First-principles data

amorphous Co-Cr-Zr (20 at.% Cr and 17 at.% Zr, balance Co) was studied in r2SCAN meta-GGA (remark: a learned potential made the glass), where its ρ equals 7.91 g/cm3.